Simulation summary

Boltzmann equation in PET-OMat, on a structure that the potential relaxed and DFT didn't run on trigonal Cr₂Ga₄O₉ in P3̄c1, No. 165, temperature: 300 finished: mean lattice thermal conductivity κ_L at 300 K (BTE, machine learning potential) = 9.69 W/(m·K), direction-averaged LTC in the isotopically pure limit at 300 K (MLP-based phonon BTE) = 9.91 W/(m·K), mean relative phonon linewidth at 300 K (BTE, machine-learning potential) = 1.64 %, off-diagonal share of the lattice thermal conductivity at 300 K in an MLIP-based BTE calculation = 5.79 %, Γ_4ph/Γ_total of heat-carrying modes (300 K, BTE, ML potential) = 7.2 %, mean free path above which phonons carry half of the heat at 300 K (Boltzmann transport, machine-learned potential) = 47.1 nm
Boltzmann equation in PET-MAD, on a structure that the potential relaxed and DFT didn't run on orthorhombic CdHgS₃Zn in Imm2, No. 44, temperature: 300 finished: mean lattice thermal conductivity κ_L at 300 K (BTE, machine learning potential) = 1.39 W/(m·K), maximum directional lattice thermal conductivity κ_lat at T = 300 K (BTE with MLIP force constants) = 1.79 W/(m·K), lowest directional lattice thermal conductivity at 300 K from the Boltzmann transport equation with a machine-learning interatomic potential = 0.61 W/(m·K), anisotropy factor κ_lat(max)/κ_lat(min) at T = 300 K from the BTE with MLIP force constants = 2.94, direction-averaged LTC in the isotopically pure limit at 300 K (MLP-based phonon BTE) = 1.42 W/(m·K), mean relative phonon linewidth at 300 K (BTE, machine-learning potential) = 3.85 %
Boltzmann equation in PET-MAD, on a structure that the potential relaxed and DFT didn't run on hexagonal KS₆VW₂ in P6̄2m, No. 189, temperature: 300 finished: mean lattice thermal conductivity κ_L at 300 K (BTE, machine learning potential) = 10.91 W/(m·K), maximum directional lattice thermal conductivity κ_lat at T = 300 K (BTE with MLIP force constants) = 15.80 W/(m·K), lowest directional lattice thermal conductivity at 300 K from the Boltzmann transport equation with a machine-learning interatomic potential = 1.13 W/(m·K), anisotropy factor κ_lat(max)/κ_lat(min) at T = 300 K from the BTE with MLIP force constants = 13.92, direction-averaged LTC in the isotopically pure limit at 300 K (MLP-based phonon BTE) = 11.12 W/(m·K), mean relative phonon linewidth at 300 K (BTE, machine-learning potential) = 0.70 %
Boltzmann equation in PET-MAD, on a structure that the potential relaxed and DFT didn't run on monoclinic AlCs₃O₃ in P2₁/c, No. 14, temperature: 300 finished: mean lattice thermal conductivity κ_L at 300 K (BTE, machine learning potential) = 0.46 W/(m·K), maximum directional lattice thermal conductivity κ_lat at T = 300 K (BTE with MLIP force constants) = 0.55 W/(m·K), lowest directional lattice thermal conductivity at 300 K from the Boltzmann transport equation with a machine-learning interatomic potential = 0.35 W/(m·K), anisotropy factor κ_lat(max)/κ_lat(min) at T = 300 K from the BTE with MLIP force constants = 1.55, direction-averaged LTC in the isotopically pure limit at 300 K (MLP-based phonon BTE) = 0.46 W/(m·K), mean relative phonon linewidth at 300 K (BTE, machine-learning potential) = 6.61 %
Boltzmann equation in PET-MAD, on a structure that the potential relaxed and DFT didn't run on tetragonal ordered In₀.₅Al₀.₅Sb in P4̄m2, No. 115, temperature: 300 finished: mean lattice thermal conductivity κ_L at 300 K (BTE, machine learning potential) = 13.75 W/(m·K), maximum directional lattice thermal conductivity κ_lat at T = 300 K (BTE with MLIP force constants) = 14.40 W/(m·K), lowest directional lattice thermal conductivity at 300 K from the Boltzmann transport equation with a machine-learning interatomic potential = 12.44 W/(m·K), anisotropy factor κ_lat(max)/κ_lat(min) at T = 300 K from the BTE with MLIP force constants = 1.16, direction-averaged LTC in the isotopically pure limit at 300 K (MLP-based phonon BTE) = 13.83 W/(m·K), mean relative phonon linewidth at 300 K (BTE, machine-learning potential) = 0.70 %
Boltzmann equation in PET-MAD, on a structure that the potential relaxed and DFT didn't run on hexagonal AsGaOSr in P6₃mc, No. 186, temperature: 300 finished: mean lattice thermal conductivity κ_L at 300 K (BTE, machine learning potential) = 7.79 W/(m·K), maximum directional lattice thermal conductivity κ_lat at T = 300 K (BTE with MLIP force constants) = 9.13 W/(m·K), lowest directional lattice thermal conductivity at 300 K from the Boltzmann transport equation with a machine-learning interatomic potential = 5.10 W/(m·K), anisotropy factor κ_lat(max)/κ_lat(min) at T = 300 K from the BTE with MLIP force constants = 1.79, direction-averaged LTC in the isotopically pure limit at 300 K (MLP-based phonon BTE) = 7.87 W/(m·K), mean relative phonon linewidth at 300 K (BTE, machine-learning potential) = 0.97 %
Boltzmann equation in PET-MAD, on a structure that the potential relaxed and DFT didn't run on HgIn2Te4 in R3, temperature: 300 finished: mean lattice thermal conductivity κ_L at 300 K (BTE, machine learning potential) = 0.97 W/(m·K), maximum directional lattice thermal conductivity κ_lat at T = 300 K (BTE with MLIP force constants) = 1.10 W/(m·K), lowest directional lattice thermal conductivity at 300 K from the Boltzmann transport equation with a machine-learning interatomic potential = 0.91 W/(m·K), anisotropy factor κ_lat(max)/κ_lat(min) at T = 300 K from the BTE with MLIP force constants = 1.21, direction-averaged LTC in the isotopically pure limit at 300 K (MLP-based phonon BTE) = 0.97 W/(m·K), mean relative phonon linewidth at 300 K (BTE, machine-learning potential) = 2.08 %
Boltzmann equation in PET-MAD, on a structure that the potential relaxed and DFT didn't run on orthorhombic IrPSi in Pmn2₁, No. 31, temperature: 300 finished: mean lattice thermal conductivity κ_L at 300 K (BTE, machine learning potential) = 35.12 W/(m·K), maximum directional lattice thermal conductivity κ_lat at T = 300 K (BTE with MLIP force constants) = 39.11 W/(m·K), lowest directional lattice thermal conductivity at 300 K from the Boltzmann transport equation with a machine-learning interatomic potential = 32.55 W/(m·K), anisotropy factor κ_lat(max)/κ_lat(min) at T = 300 K from the BTE with MLIP force constants = 1.20, direction-averaged LTC in the isotopically pure limit at 300 K (MLP-based phonon BTE) = 35.55 W/(m·K), mean relative phonon linewidth at 300 K (BTE, machine-learning potential) = 0.49 %
Boltzmann equation in PET-MAD, on a structure that the potential relaxed and DFT didn't run on orthorhombic AgInSeTe in Pna2₁, No. 33, temperature: 300 finished: mean lattice thermal conductivity κ_L at 300 K (BTE, machine learning potential) = 1.08 W/(m·K), maximum directional lattice thermal conductivity κ_lat at T = 300 K (BTE with MLIP force constants) = 1.22 W/(m·K), lowest directional lattice thermal conductivity at 300 K from the Boltzmann transport equation with a machine-learning interatomic potential = 1.01 W/(m·K), anisotropy factor κ_lat(max)/κ_lat(min) at T = 300 K from the BTE with MLIP force constants = 1.21, direction-averaged LTC in the isotopically pure limit at 300 K (MLP-based phonon BTE) = 1.09 W/(m·K), mean relative phonon linewidth at 300 K (BTE, machine-learning potential) = 5.51 %
Boltzmann equation in PET-MAD, on a structure that the potential relaxed and DFT didn't run on monoclinic Cu₂O₁₁Ta₄ in C2/c, No. 15, temperature: 300 finished: mean lattice thermal conductivity κ_L at 300 K (BTE, machine learning potential) = 1.55 W/(m·K), maximum directional lattice thermal conductivity κ_lat at T = 300 K (BTE with MLIP force constants) = 2.03 W/(m·K), lowest directional lattice thermal conductivity at 300 K from the Boltzmann transport equation with a machine-learning interatomic potential = 1.29 W/(m·K), anisotropy factor κ_lat(max)/κ_lat(min) at T = 300 K from the BTE with MLIP force constants = 1.58, direction-averaged LTC in the isotopically pure limit at 300 K (MLP-based phonon BTE) = 1.55 W/(m·K), mean relative phonon linewidth at 300 K (BTE, machine-learning potential) = 5.42 %
Boltzmann equation in PET-OMat, on a structure that the potential relaxed and DFT didn't run on orthorhombic Ca₂GaO₅V in Pnma, No. 62, temperature: 300 finished: mean lattice thermal conductivity κ_L at 300 K (BTE, machine learning potential) = 5.17 W/(m·K), maximum directional lattice thermal conductivity κ_lat at T = 300 K (BTE with MLIP force constants) = 5.60 W/(m·K), lowest directional lattice thermal conductivity at 300 K from the Boltzmann transport equation with a machine-learning interatomic potential = 4.92 W/(m·K), anisotropy factor κ_lat(max)/κ_lat(min) at T = 300 K from the BTE with MLIP force constants = 1.14, direction-averaged LTC in the isotopically pure limit at 300 K (MLP-based phonon BTE) = 5.19 W/(m·K), mean relative phonon linewidth at 300 K (BTE, machine-learning potential) = 1.98 %
Boltzmann equation in PET-OMat, on a structure that the potential relaxed and DFT didn't run on monoclinic Cu₂MnS₂ in C2, No. 5, temperature: 300 (remark: without scattering by spins) finished: mean lattice thermal conductivity κ_L at 300 K (BTE, machine learning potential) = 1.09 W/(m·K), maximum directional lattice thermal conductivity κ_lat at T = 300 K (BTE with MLIP force constants) = 1.23 W/(m·K), lowest directional lattice thermal conductivity at 300 K from the Boltzmann transport equation with a machine-learning interatomic potential = 0.83 W/(m·K), anisotropy factor κ_lat(max)/κ_lat(min) at T = 300 K from the BTE with MLIP force constants = 1.47, direction-averaged LTC in the isotopically pure limit at 300 K (MLP-based phonon BTE) = 1.09 W/(m·K), a-axis lattice thermal conductivity at 300 K (BTE, machine-learned potential) = 1.22 W/(m·K)